Q: What does HSE06 hybrid DFT give for GdOS (space group Cmce)?
A: The theoretical bandgap energy is 2.2 eV.

Task: estimate the HSE06 hybrid DFT result for Fr2PtF6 (space group P-3m1).
Answer: theoretical bandgap energy 4.9 eV

Task: estimate the HSE06 hybrid DFT result for LiMnInCl6 (space group P42nm).
Answer: theoretical bandgap energy 4.0 eV

Task: estimate the DFT (PBEsol) result for Mo2CrMn3 (space group R-3m) (+1% biaxial strain in the (0001) plane, other dimensions held).
Answer: theoretical bandgap energy 0.0 eV

Q: What does HSE06 hybrid DFT give for ZnLu2O4 (space group Fd-3m)?
A: The theoretical bandgap energy is 4.2 eV.

Task: estimate the HSE06 hybrid DFT result for Rb5CoO2Se (space group P4/mmm).
Answer: theoretical bandgap energy 2.2 eV

Task: estimate the HSEsol result for Ga5P3Sb2 (space group I-4m2).
Answer: theoretical bandgap energy 1.1 eV

Q: What does G0W0 with spin-orbit coupling give for Zn2Si2As3P (space group C2)?
A: The theoretical bandgap energy is 1.9 eV.

Q: What does B1WC give for Tl5P3S3 (space group Pmm2) (remark: doubtful: the run may have ended in a false, metastable or unconverged electronic or spin state)?
A: The theoretical bandgap energy is 0.3 eV.

Q: What does DFT (PBEsol) give for PdMn7 (space group Fm-3m)?
A: The theoretical bandgap energy is 0.0 eV.

Task: estimate the GW (G0W0 from r2SCAN) result for Ba(OH)I·4H2O (space group P-1).
Answer: theoretical bandgap energy 6.4 eV

Q: What does HSE12s give for B4N2AsP (space group Pm) (at 4.5 GPa) (remark: doubtful)?
A: The theoretical bandgap energy is 0.4 eV.